DFT results

Formula; Space group; Case; Method; Bulk modulus B [GPa]
tetragonal AgAuSn; I4mm; -; PET-MAD-S 1.6 (machine-learned potential); 79
BaSr2CaAg; P4/mmm; -; r²SCAN; 17
NiZnAl; P42/mmc; -; PBEsol; 120
orthorhombic Ca3Ni2Ga3; Cmcm; -; r²SCAN; 57
orthorhombic SrCaIr2O6; Amm2; periodic 1/1 multilayer; SevenNet-l3i5 (machine-learned potential); 148
Ca2La2Al3GaSi4; Cm; -; PBEsol; 68
rhombohedral NaAlS2; R3m; -; PET-MAD-S 1.6 (machine-learned potential); 62
cubic MgZrRh2; Fm-3m; -; r²SCAN; 163